monoclinic BiLa6As2Se3 [C2/m, monoclinic] by r2SCAN+rVV10 → absorption cross section per unit volume of a small sphere in water from 400 to 700 nm 10 μm²/μm³, absorption cross section per unit volume of a small sphere in water from 700 to 1350 nm 18 μm²/μm³